Calculated properties

Ag7 Pt1 (Fm3̄m, no. 225) | BEEF-vdW | cell volume (Z = 4) 577.9 Å³ | volume per atom 18.06 Å³
Bi1 Br3 O3 Sr3 (Cm, no. 8) | HSEsol | volume of the conventional unit cell 615.6 Å³ | number of atoms in the cell 20 | volume per atom 30.78 Å³
ZnCu2P2 (I4/mmm) | PBEsol | cell volume V 142.5 Å³ | number of atoms in the cell 10
Al2 La1 O6 Y1 (R3̄, no. 148) | SevenNet-l3i5 (machine-learned potential) | cell volume (hexagonal axes, Z = 3) 420.9 Å³
SnSe (I4/m) | r2SCAN+rVV10 | cell volume (Z = 8) 520.2 Å³ | volume per atom 32.51 Å³
Na₈GdGa₆Ge₅O₂₄(CH₄)(BH₄) (P2, no. 3) | r2SCAN | conventional cell volume (Z = 1) 799.7 Å³
Hg1 Mg3 S3 Te1 (Pmm2, no. 25) | LDA | volume of the unit cell 199.7 Å³ | number of formula units Z 1 | volume per atom 24.97 Å³
In1 Nd4 S9 Sb1 (P4₃2₁2, no. 96) | PBEsol | cell volume (120 atoms) 2791 Å³
alpha-Ta5Si3 (I4/mcm) | PBE | unit cell volume 512.6 Å³ | number of formula units Z 4
Hf5NbC6 (C2/m) | r2SCAN | volume of the unit cell 292.8 Å³ | number of formula units Z 2
In1 S1 Sc3 Te5 (Cm, no. 8) | BEEF-vdW | cell volume V (20 atoms) 643.2 Å³ | volume per atom 32.16 Å³
Li1 O6 Ti2 V2 (R3̄, no. 148) | r2SCAN | cell volume (hexagonal axes, 33 atoms) 321.8 Å³
Co3 Mn3 Ni8 O16 (C2/m, no. 12) | r2SCAN+U | volume of the conventional unit cell 593.4 Å³ | number of atoms in the cell 60
double perovskite Ba₂NiWO₆ | rVV10 | volume of the unit cell (Z = 4) 542.0 Å³ | volume per atom 13.55 Å³
In4N3P (Cm) | r2SCAN | unit-cell volume 285.9 Å³ | number of formula units Z 2
Ba24CrSi7O40 (I-4m2) | r2SCAN0 | cell volume (144 atoms) 2383 Å³
I1 In1 (Cmcm, no. 63) | LDA | volume of the conventional unit cell 263.6 Å³ | number of formula units Z 4
half-Heusler LuPtBi (F4̄3m, no. 216) | r2SCAN+rVV10 | volume of the unit cell 286.2 Å³ | number of formula units Z 4
Pb5 Sr1 Te6 (C2/m, no. 12) | r2SCAN+SOC | unit-cell volume (Z = 2) 849.0 Å³
Ge1 Mg2 O6 Sn1 (Cc, no. 9) | MACE-MPA-0 (machine-learned potential) | volume of the unit cell 527.1 Å³ | number of formula units Z 4
TaWS2Se2 (P-6m2) | PBE+D3(BJ) | cell volume (Z = 1) 115.7 Å³
WC-type VC | PET-OMat-S (machine-learned potential) | volume of the conventional unit cell 18.39 Å³ | number of formula units Z 1 | volume per atom 9.194 Å³
Co1 Li1 O2 (Fd3̄m, no. 227) | PBE | unit cell volume 524.8 Å³ | number of formula units Z 16 | volume per atom 8.200 Å³
Al1 Ga1 Re2 Si2 (I4̄m2, no. 119) | HSE06 | cell volume (48 atoms) 644.2 Å³